Computed values

Zr$_{3}$Nb$_{6}$Ge$_{2}$C$_{7}$ (space group R$\bar{3}$m) was studied in r2SCAN, quasi-harmonic to first order, where its c-axis CTE at room temperature (r2SCAN) equals 12.7 ppm/°C.